Computed values

* HfN (space group P63/mmc): r²SCAN reflectance contrast between polarisations at 633 nm 16 points, imaginary part of the interband dielectric function averaged over 800–2500 nm 65.7, spectrally averaged (700–1350 nm) volume-normalised absorption of a small nanosphere in water 2.9 μm² per μm³, spectrally averaged (400–700 nm) volume-normalised absorption of a small nanosphere in water 42.8 μm² per μm³